First-principles data

Compound & System & Method & Remark & Result \\
\hline
non-crystalline Hf$_{2}$Si$_{2}$N$_{2}$O$_{5}$ & Os replacing Hf (OsHf), mean over sites, Fermi level at the valence band's top, against hcp Os and hcp Hf & r²SCAN & the same calculation in HSE06 failed its lab check in oxides; a learned potential made the glass & ΔH$_{f}$ of the defect, charge state +2 6.34 eV; ΔH$_{f}$ of the defect, charge state +1 7.04 eV; ΔH$_{f}$ of the defect, charge state 0 8.43 eV; ΔH$_{f}$ of the defect, charge state -1 10.28 eV; ΔH$_{f}$ of the defect, charge state -2 12.69 eV \\
non-crystalline Si$_{2}$N$_{2}$O & Fe interstitial defect (Fe$_\text{i}$), mean over sites, Fermi level at the valence band's top, against bcc Fe & r²SCAN & the same calculation in HSE06 failed its lab check in oxides; a learned potential made the glass & ΔH$_{f}$ of the defect, charge state +2 0.20 eV; ΔH$_{f}$ of the defect, charge state +1 0.97 eV; ΔH$_{f}$ of the defect, charge state 0 2.72 eV \\